Calculated properties

formula, symmetry, method, computed blueshift of the absorption onset from the bandgap [eV], optical absorption edge at 10 μm⁻¹ (direct transitions only) [eV], α_direct at λ = 589 nm [per μm], ideal solar cell efficiency for a 0.5 μm thick absorber with direct absorption only [%]
CsNa2NpO5, Immm, r²SCAN shifted to the HSE06 gap+SOC, 0.27, 4.13, 0.00, 5.5